Calculated properties

Formula	Space group	Functional	Result
monoclinic Sr5Sn2	C2/c, monoclinic	PET-OMat-S (machine-learned potential)	conventional cell volume (28 atoms) 1200 Å³
orthorhombic CaNiSn	Pnma, orthorhombic	r²SCAN	conventional cell volume 249.6 Å³; number of atoms in the cell 12
Cu2HgGeTe2S2	C2	r²SCAN	conventional cell volume 384.0 Å³; number of formula units Z 2
orthorhombic BAlPSb	Fmm2, orthorhombic	r²SCAN	conventional cell volume 1235 Å³; number of atoms in the cell 64